First-principles data

compound; space group; case; theory; remark; result
Sr3P6O6N8; No. 147; point defect N_{O}; hybrid DFT (HSE06); -; "E(+1/0) - E_VBM 0.15 eV; E_CBM - E(+1/0) 5.86 eV; E(0/-1) - E_VBM 1.31 eV; E_CBM - E(0/-1) 4.70 eV"
Cu3GaAl2Se6; C2; interstitial H; hybrid DFT (HSE06); -; "E(+1/-1) - E_VBM 0.95 eV; E_CBM - E(+1/-1) 0.96 eV"
lithium hexathiohypodiphosphate (Li4P2S6); No. 164; point defect As_{S}, site 6i at 0.23 0.77 0.24; hybrid DFT (HSE06); -; "E(+3/+2) - E_VBM 0.33 eV; E_CBM - E(+3/+2) 3.39 eV; E(+2/+1) - E_VBM 0.41 eV; E_CBM - E(+2/+1) 3.31 eV; E(+1/0) - E_VBM 1.39 eV; E_CBM - E(+1/0) 2.33 eV"
Ga2GeSe; No. 122; point defect Se_{Ga}; DD-RSH-CAM; -; "E(+1/0) - E_VBM 0.21 eV; E_CBM - E(+1/0) 1.12 eV; E(0/-1) - E_VBM 0.58 eV; E_CBM - E(0/-1) 0.76 eV"
BaCu2SnS4; P3121; Sn vacancy; hybrid DFT (HSE06); -; "E(+2/+1) - E_VBM 0.02 eV; E_CBM - E(+2/+1) 1.58 eV"
TaInSr2O6; No. 12; point defect Co_{Ta}; hybrid DFT (HSE06); -; "E(-2/-3) - E_VBM 3.06 eV; E_CBM - E(-2/-3) 2.67 eV"
4H-zinc sulfide; No. 186; point defect Zn_{i}; r2SCAN with HSE06 band edges; further charges may be stable; "E(+2/+1) - E_VBM 2.26 eV; E_CBM - E(+2/+1) 1.15 eV; E(+1/0) - E_VBM 2.39 eV; E_CBM - E(+1/0) 1.02 eV"
Ti4Ag2O9; No. 12; point defect Co_{Ti}, site 4i at 0.3 0 0.61; DD-RSH-CAM; -; "E(-2/-3) - E_VBM 3.39 eV; E_CBM - E(-2/-3) 0.85 eV"